Calculated properties

(010)-oriented Ba2P7Br surface (P21/m), half a plane of P termination above P, Ba2P3Br, P, 2 P and P by r2SCAN+rVV10 => surface relaxation Δz of the outer P atoms (relative to the slab center, outward positive) 0.11 Å
MoO3 (R3c), negative charge carriers (e⁻) by r2SCAN + SOC => Seebeck coefficient at 900 K and a carrier concentration of 1e+18 cm⁻³ -806 μV/K, Seebeck coefficient at 900 K and a carrier concentration of 1e+19 cm⁻³ -607 μV/K, Seebeck coefficient at 900 K and a carrier concentration of 1e+20 cm⁻³ -410 μV/K, Seebeck coefficient at 900 K and a carrier concentration of 1e+21 cm⁻³ -217 μV/K
BaPtZn3 (I4mm) by PBEsol => average DOS within approximately ±0.4 eV of the Fermi level 0.476 states/eV per atom
YAgW2O8 (P2/c) by r2SCAN => C44 26.1 GPa, C55 43.7 GPa, C66 46.9 GPa, C15 -7.2 GPa, C25 33.4 GPa, C35 14.0 GPa
K2VCl6 (Pnnm) by r2SCAN+U+rVV10 => ΔE_hull 0.0 meV per atom, crystal density 2.54 g/cm^3
PtGe2 (Pnnm), 600 K by r2SCAN => phonon frequency below which 50% of the heat is carried 51 cm⁻¹, phonon frequency below which 90% of the heat is carried 111 cm⁻¹
CaRh2Ge2 (I4/mmm) by r2SCAN => C11 206 GPa, C12 88.2 GPa, C13 68.3 GPa, C33 164 GPa, C44 56.7 GPa, C66 91.9 GPa
Hf2AsTe2 (R-3m) by r2SCAN+rVV10 => volume per atom 25.8 Å^3/atom
Cs2RbCo(CN)6 (P21/c) by r2SCAN => calculated smallest direct gap 4.90 eV
Na2YSbO4 (P2/m) by SevenNet-l3i5 (machine-learned potential) => lowest zone-center optical phonon frequency (negative if imaginary) -180.5 cm⁻¹
chalcopyrite BeSiAs2 (I-42d), neutral Si-site vacancy, silicon-rich environment by r2SCAN (remark: ends as As on Si's site beside a vacancy of As) => ΔM_tot 0.0 μB
La2MgSnC (P4/mmm) by r2SCAN => reflectivity (450 nm) 47 %, reflectivity (550 nm) 42 %, reflectivity (633 nm) 44 %, reflectivity (650 nm) 45 %
hexagonal TaSi2(0001) deposited on fcc Co(111) by r2SCAN+rVV10 => work of interfacial separation 4.87 J/m², minimum atom–atom distance between film and substrate 2.30 Å, ΔΦ (TaSi2 relative to Co) -0.84 eV
ZrCuGe2 (P4/nmm) by r2SCAN => ΔEf -0.51 eV/atom
InGa3Al4N8 (R3m) by PBEsol => directionally averaged hole effective mass (harmonic mean) 0.740 m₀
CuZr2S4 (Fd-3m), reaction: anode_Li by the RPA on a reaction (on r2SCAN's orbitals) => mean discharge potential against lithium with a lower cut-off of 0.05 V from the random-phase approximation (RPA) 1.08 V
(211)-oriented PbF2 surface (Fm-3m) by r2SCAN+rVV10 => specific surface energy 0.46 J/m²
orthorhombic PtSi(011) deposited on chalcopyrite AgAlTe2(110) by r2SCAN+rVV10 (remark: this method failed a lab check: work of separation) => work of interfacial separation 0.93 J/m²
Ag5Au6Al (Cmmm) by r2SCAN => mean Bader charge on silver atoms 0.17 e, mean Bader charge on gold atoms -0.42 e, mean Bader charge on aluminum atoms 1.64 e
Gd2SnO4 (P21/c) by r2SCAN+rVV10 => calculated electronic band gap 1.93 eV
CsTbSiS4 (P212121), 300 K by r2SCAN+rVV10 => intragranular κ_lat along the a axis (grain size 100 nm) 0.85 W/m-K, b-axis lattice thermal conductivity of a single 100 nm grain 1.4 W/m-K, lattice thermal conductivity κL of an individual 100 nm crystallite along the c axis 0.41 W/m-K
LaGaF6 (Fm-3m) by HSE06+BSE (remark: doubtful) => binding energy of the lowest zero-momentum exciton 2.716 eV, excitation energy of the lowest-lying bright excitonic state 6.379 eV, RI at 589 nm (incl. excitons) 1.473
CoAuAl (F-43m) by r2SCAN (remark: not the ground state) => volume per atom 17.3 Å^3/atom
Mg3BN3 (P4/mmm), under an applied pressure of 8 GPa by r2SCAN (remark: without LO-TO splitting) => highest optical phonon frequency at Γ 1821 cm⁻¹